[r²SCAN] cubic HfIr3 [Pm-3m]: isotropically averaged linear thermal expansion coefficient (TEC) at 300 K = 6.602 ppm/°C, macroscopic Grüneisen parameter at 300 K = 2.271, isobaric heat capacity C_p at T = 300 K = 99.16 J/(mol K), entropy at 298.15 K = 145.28 J/(mol K)
[r²SCAN] cubic Zn4P6N12Se [I-43m]: heat capacity C_v at 50 K = 39 J/(mol K), heat capacity C_v at 100 K = 124 J/(mol K), heat capacity C_v at 200 K = 253 J/(mol K), heat capacity C_v at 298 K = 345 J/(mol K), heat capacity C_v at 600 K = 483 J/(mol K), heat capacity C_v at 1000 K = 536 J/(mol K)
[r²SCAN] Sc2NiRh [P4/mmm]: E_above_hull = 10 meV/atom, energy of cohesion = 5.30 eV/atom, DOS at E_F = 0.51 per eV per atom, Sommerfeld parameter γ from the bare DOS at E_F = 4.76 mJ/(mol K²), theoretical density = 6.49 g cm⁻³
[PBEsol+DMFT] MgCuZn2Se4 [I-42m]: γ_el = 9.864 mJ/(mol K²)
[r²SCAN] GaAl4P5 [Imm2]: vibrational entropy S_vib at T = 50 K = 11 J/(mol K), vibrational entropy S_vib at T = 100 K = 49 J/(mol K), vibrational entropy S_vib at T = 200 K = 138 J/(mol K), vibrational entropy S_vib at T = 298 K = 213 J/(mol K), vibrational entropy S_vib at T = 600 K = 371 J/(mol K), vibrational entropy S_vib at T = 1000 K = 494 J/(mol K)
[r²SCAN] CaZrZn2 [P4/mmm]: E_above_hull = 50 meV/atom, energy of cohesion = 2.92 eV/atom, DOS at E_F = 0.41 per eV per atom, Sommerfeld parameter γ from the bare DOS at E_F = 3.88 mJ/(mol K²), theoretical density = 5.20 g cm⁻³
[GGA-PBEsol] MgSn2HgS4 [P2/m]: minimum optical phonon frequency ω_min at the Γ point (imaginary modes negative) = 50.11 cm^-1, isotropically averaged linear thermal expansion coefficient (TEC) at 300 K = 23.79 ppm/°C, macroscopic Grüneisen parameter at 300 K = 2.614, isobaric heat capacity C_p at T = 300 K = 203.28 J/(mol K), entropy at 298.15 K = 319.60 J/(mol K)
[r2SCAN+U] monoclinic LaMn4Am3O12 [Pm]: E_above_hull = 15 meV/atom, DOS at E_F = 0.05 per eV per atom, Sommerfeld parameter γ from the bare DOS at E_F = 2.6 mJ/(mol K²), theoretical density = 8.81 g cm⁻³, DFT+SOC formation energy = -2.810 eV/atom
[r2SCAN+U] triclinic CoCrV4O12 [P1]: heat capacity C_v at 50 K = 52 J/(mol K), heat capacity C_v at 100 K = 140 J/(mol K), heat capacity C_v at 200 K = 261 J/(mol K), heat capacity C_v at 298 K = 328 J/(mol K), heat capacity C_v at 600 K = 407 J/(mol K), heat capacity C_v at 1000 K = 432 J/(mol K)
[r2SCAN+rVV10] amorphous Si18.2Y10.5La7.6O63.6 (remark: a learned potential made the glass): phonon entropy at 300 K = 2.21 k_B per atom, zero point energy E_ZP = 81.9 meV/atom
[r²SCAN] tetragonal Sr2Fe2OS2F2 [I4/mmm]: heat capacity C_v at 50 K = 48.6 J/(mol K), heat capacity C_v at 100 K = 119.7 J/(mol K), heat capacity C_v at 200 K = 182.7 J/(mol K), heat capacity C_v at 298 K = 203.4 J/(mol K), heat capacity C_v at 600 K = 218.7 J/(mol K), heat capacity C_v at 1000 K = 222.3 J/(mol K)
[PBEsol+DMFT] hexagonal TiCo6Ge6 [P6/mmm]: γ_el = 28.65 mJ/(mol K²)